Calculated properties

[r²SCAN] MnRh5In4 (P4/mmm): shortest Mn–Rh bond length = 2.69 Å, shortest Rh–In bond length = 2.73 Å
[MACE-MPA-0+D3(BJ) (machine-learned potential)] AsF4 (P1), at 6 GPa: lowest q = 0 optical phonon frequency ν_opt (minus sign if imaginary) = 66.86 cm⁻¹
[r2SCAN + spin-orbit coupling] TaMn2Ga5 (I4/mmm): spin magnetisation = 0.60 T
[HSE06] MgCd2ZnSe4 (I-4), (102) surface, ending in MgCd2ZnSe3 over Se, from the bulk band edges: surface ionization potential (IP) = 6.46 eV